Computed values

When C8H4Br6 [#14] is calculated with r2SCAN+rVV10 shifted to the HSE06 gap, the refractive index at 589 nm (at 5° from c) is 1.96, the refractive index at 589 nm (along b) is 1.97 and the refractive index at 589 nm (nearly perpendicular to the bc plane) is 2.03.

When C16H16N2O3 [#2] is calculated with r2SCAN+rVV10 shifted to the HSE06 gap, the refractive index at 589 nm (at 51° from c) is 1.62, the refractive index at 589 nm (at 38° from a) is 1.97 and the refractive index at 589 nm (at 51° from b) is 2.21.

We ran r2SCAN shifted to the HSE06 gap on AgPaVS4 (silver protactinium vanadium sulfide) [#74] and found that its refractive index at 589 nm (along a) is 3.15, its refractive index at 589 nm (along b) is 3.25 and its refractive index at 589 nm (along c) is 3.56.

We ran r2SCAN shifted to the HSE06 gap on Ge2 O8 Sc1 Ta1 [#119] and found that its refractive index at 589 nm (across c) is 1.99 and its refractive index at 589 nm (along c) is 2.09.

We ran r2SCAN shifted to the HSE06 gap on Ba2SrReO6 [R-3] and found that its refractive index at 589 nm (across c) is 0.35 and its refractive index at 589 nm (along c) is 0.02.

When Br1 Fe1 O2 [#13] is calculated with r2SCAN+U shifted to the HSE06 gap, the refractive index at 589 nm (at 22° from c) is 2.71, the refractive index at 589 nm (along b) is 2.77 and the refractive index at 589 nm (at 47° from a) is 3.90.

When NaBiMgCl6 (sodium bismuth magnesium chloride) [#163] is calculated with r2SCAN shifted to the HSE06 gap + spin-orbit coupling, the refractive index at 589 nm (across c) is 2.01 and the refractive index at 589 nm (along c) is 1.94.

We ran r2SCAN+rVV10 shifted to the HSE06 gap on Pb2CuCl6 [P21/c] and found that its refractive index at 589 nm (along b) is 2.11, its refractive index at 589 nm (at 9° from a) is 2.12 and its refractive index at 589 nm (nearly perpendicular to the ab plane) is 2.20.

We ran r2SCAN+rVV10 shifted to the HSE06 gap on Rb2CdUSe4 (rubidium cadmium uranium selenide) [#10] and found that its refractive index at 589 nm (nearly perpendicular to the ab plane) is 2.22, its refractive index at 589 nm (at 10° from a) is 2.36 and its refractive index at 589 nm (along b) is 2.47.

When TlUO3Cl [P21/m] is calculated with r2SCAN+rVV10 shifted to the HSE06 gap, the refractive index at 589 nm (at 34° from c) is 2.04, the refractive index at 589 nm (at 20° from a) is 2.11 and the refractive index at 589 nm (along b) is 2.15.

When Ca2AgUS5 (calcium silver uranium sulfide) [#36] is calculated with r2SCAN shifted to the HSE06 gap, the refractive index at 589 nm (along a) is 2.75, the refractive index at 589 nm (along b) is 3.00 and the refractive index at 589 nm (along c) is 2.57.

When O1 P1 Y1 Zn1 [#129] is calculated with r2SCAN shifted to the HSE06 gap, the refractive index at 589 nm (across c) is 3.17 and the refractive index at 589 nm (along c) is 2.91.

When Cs2Pd3S4 [Fmmm] is calculated with r2SCAN+rVV10 shifted to the HSE06 gap, the refractive index at 589 nm (along a) is 2.76, the refractive index at 589 nm (along b) is 2.77 and the refractive index at 589 nm (along c) is 2.85.

We ran r2SCAN shifted to the HSE06 gap on maghrebite (MgAl2(AsO4)2(OH)2·8H2O) and found that its refractive index at 589 nm (at 29° from c) is 1.56, its refractive index at 589 nm (at 48° from a) is 1.57 and its refractive index at 589 nm (at 30° from b) is 1.58.

When Ba1 Mo2 O14 P4 [#15] is calculated with r2SCAN+U shifted to the HSE06 gap, the refractive index at 589 nm (at 48° from c) is 1.78, the refractive index at 589 nm (along b) is 1.80 and the refractive index at 589 nm (at 34° from a) is 1.81.

When Rb2TaCl6 [I4/mmm] is calculated with r2SCAN+rVV10 shifted to the HSE06 gap, the refractive index at 589 nm (across c) is 1.85 and the refractive index at 589 nm (along c) is 1.86.